Simulation summary

At the r2SCAN0 level, YBiO4 (space group P2/c) shows a theoretical direct band gap of 3.224 eV.

At the hybrid DFT (HSE06) level, rock-salt calcium oxide (space group Fm-3m, No. 225) (at 12 GPa) shows a theoretical direct band gap of 5.678 eV. In experiments on CaO (NaCl type, Fm-3m) at ambient pressure, the smallest direct gap is 6.88 eV (single crystal, 2 K, direct gap at X point).